{"compound": "AgCu5Pt2", "space_group": "No. 139", "method": "HSE06", "remark": "doubtful: the cell and its end members may not have kept one structure", "mixing enthalpy with respect to Pm-3m PtCu3 and Pm-3m PtAg3 [meV/atom]": 39.36}